Computed values

orthorhombic hafnium zirconium nitride HfZr<sub>3</sub>N<sub>4</sub> [Imm2, orthorhombic] by PET-OMat-S (machine-learned potential) => volume of the conventional unit cell 192.7 Å³, number of atoms in the cell 16
YScIn6 [P4/mmm] by PET-MAD-S 1.6 (machine-learned potential) => unit-cell volume (8 atoms) 188.5 Å³